DFT results

β-Si3N4 (P63/m), Hf on Si's site next to O on N's site; r2SCAN (remark: the host may rearrange around Hf_Si–O_N(-1)); metastable transition level above valence band (0/-1): 2.95 eV; metastable transition level above valence band (-1/-2): 4.50 eV